With r2SCAN, we obtain for Cu2CdSnSe2S2 [C2] a net magnetic moment of 0.00 μB/formula unit.
Calculations on YCoBC [P4/nmm] with r2SCAN yield a net magnetic moment of 0.00 μB/formula unit.
Calculations on Cr2Ti2V2O9 [P-3c1] with HSE06 yield a net magnetic moment of 0.00 μB/formula unit.
Calculations on intermetallic VMnCoNi [Pmmm] with LDA (remark: another spin order may be lower) yield a net magnetic moment of 1.07 μB/formula unit.